Simulation summary

1. r-BS (R-3m): r2SCAN+rVV10 cell volume V (hexagonal axes, 12 atoms) 164.0 Å³, volume per atom 13.67 Å³
2. trigonal AgW2 (P-3m1): EAM (force field) unit cell volume (Z = 1) 50.92 Å³